First-principles data

Q: What does r2SCAN+U and HSE06 give for murdochite-type MnNi6O8 (Fm-3m, No. 225)?
A: The highest longitudinal-optic (LO) polar mode frequency is 651 1/cm.

Task: estimate the r2SCAN meta-GGA result for AlRhY4 (F-43m, No. 216) (remark: metallic, and in good metals electrons carry most of the heat).
Answer: K/μ 2.05, longitudinal speed of sound 4.56 km/s, transverse acoustic velocity 2.48 km/s, mean sound speed 2.77 km/s, Debye temperature θ_D 279 K and minimum lattice thermal conductivity 0.61 W m⁻¹ K⁻¹

Q: What does r2SCAN+rVV10 give for Sn2CaCl6 (P21/c, No. 14)?
A: The average volume per atom is 26.9 Å³ per atom.

Q: What does r2SCAN meta-GGA give for CuNi (P63/mmc, No. 194)?
A: The compression modulus is 193 GPa.

Task: estimate the r2SCAN meta-GGA result for ZnRh3Y2 (R-3m, No. 166).
Answer: elastic shear modulus 45.9 GPa, Young's modulus (Y) 124 GPa, Poisson's ratio ν 0.35, mass density 8.68 g/cc, bulk modulus under hydrostatic loading 139 GPa and universal anisotropy factor A_U 1.1

Task: estimate the r2SCAN meta-GGA result for Ru3Sc3Ge2As (P-62m, No. 189).
Answer: density of states at the Fermi level 0.42 per eV per atom

Q: What does AM05 give for InGa5AsSb5 (P3m1) (+2.4% uniaxial strain along [0001], other dimensions held)?
A: The calculated bandgap is 0.00 eV.

Q: What does r2SCAN meta-GGA give for Ga2FeZr6 (P-62m, No. 189)?
A: The ΔE_f is -0.35 eV per atom.

Task: estimate the r2SCAN+SOC result for neutral Ti on the Ir site in Ir2Ti3Ge3 (P-62m, No. 189) (24-atom cell, from the pure elements) (remark: doubtful: it includes the strain energy of another functional's geometry).
Answer: defect formation enthalpy ΔH_f 1.86 eV

Task: estimate the r2SCAN + SOC result for FeAsP (P21/c, No. 14) (remark: The undoped crystal's own electrons and holes change the coefficient by 10 μV/K or more up to 10¹⁹ per cm³ at 600 K and up to 10²⁰ at 900 K, and the second set's often at heavier doping and lower temperature too. Those values, of which some even have their sign reversed, hang on the gap, and on giving electrons and holes the same relaxation time. r2SCAN usually makes a gap too narrow).
Answer: electrical conductivity per relaxation time σ/τ of the undoped material at room temperature 0.00011 ×10¹⁸ per Ω m s, electrical conductivity per relaxation time σ/τ of the undoped material at 600 K 0.072 ×10¹⁸ per Ω m s and electrical conductivity per relaxation time σ/τ of the undoped material at 900 K 0.77 ×10¹⁸ per Ω m s

Task: estimate the r2SCAN+U result for La3MoO7 (P212121).
Answer: EFG V_zz (Mo) -1.85 ×10²¹ V/m², Mo quadrupolar asymmetry parameter η_Q 0.53, absolute value of eQV_zz/h at the molybdenum nucleus 0.986 MHz and max. NQR freq. (Mo) 0.282 MHz

Task: estimate the DFT-LDA result for ε-MoO3 (+4.5% biaxial strain in the (001) plane).
Answer: lowest Γ-point phonon frequency excluding acoustic modes (imaginary reported as negative) 104.6 1/cm